Simulation summary

r2SCAN+U gives F6MnNaRb2 (space group No. 139) (at 300 kelvin) a lattice thermal conductivity along the a axis within a single 100 nm grain of 1.4 W/(m K), a b-axis lattice thermal conductivity of a single 100 nm grain of 1.4 W/(m K) and a lattice thermal conductivity along the c axis within a single 100 nm grain of 1.5 W/(m K).
r²SCAN predicts that BaFMgP (space group No. 129) (at 300 kelvin) has a lattice thermal conductivity along the a axis within a single 100 nm grain of 5.1 W/(m K), a b-axis lattice thermal conductivity of a single 100 nm grain of 5.1 W/(m K) and a lattice thermal conductivity along the c axis within a single 100 nm grain of 1.3 W/(m K).
r²SCAN predicts that CaFMgO4P (space group No. 15) (at 300 kelvin) has a lattice thermal conductivity along the a axis within a single 100 nm grain of 2.0 W/(m K), a b-axis lattice thermal conductivity of a single 100 nm grain of 2.1 W/(m K) and a lattice thermal conductivity along the c axis within a single 100 nm grain of 1.9 W/(m K).
r²SCAN predicts that Ho2S3 (space group No. 62) (at 300 kelvin) has a lattice thermal conductivity along the a axis within a single 100 nm grain of 2.1 W/(m K), a b-axis lattice thermal conductivity of a single 100 nm grain of 3.3 W/(m K) and a lattice thermal conductivity along the c axis within a single 100 nm grain of 2.0 W/(m K).
r2SCAN+rVV10 gives BaBiFMn (space group No. 129) (at 300 kelvin) a lattice thermal conductivity along the a axis within a single 100 nm grain of 2.9 W/(m K), a b-axis lattice thermal conductivity of a single 100 nm grain of 2.9 W/(m K) and a lattice thermal conductivity along the c axis within a single 100 nm grain of 2.1 W/(m K).
r²SCAN gives O5Se2Sr (space group No. 2) (at 300 kelvin) a lattice thermal conductivity along the a axis within a single 100 nm grain of 1.2 W/(m K), a b-axis lattice thermal conductivity of a single 100 nm grain of 1.0 W/(m K) and a lattice thermal conductivity along the c axis within a single 100 nm grain of 0.88 W/(m K).
r²SCAN predicts that B2Ge2O8Sr (space group No. 62) (at 300 kelvin) has a lattice thermal conductivity along the a axis within a single 100 nm grain of 2.2 W/(m K), a b-axis lattice thermal conductivity of a single 100 nm grain of 2.6 W/(m K) and a lattice thermal conductivity along the c axis within a single 100 nm grain of 1.9 W/(m K).
r2SCAN+U gives O6VY3 (space group No. 36) (at 300 kelvin) a lattice thermal conductivity along the a axis within a single 100 nm grain of 2.9 W/(m K), a b-axis lattice thermal conductivity of a single 100 nm grain of 2.8 W/(m K) and a lattice thermal conductivity along the c axis within a single 100 nm grain of 4.0 W/(m K).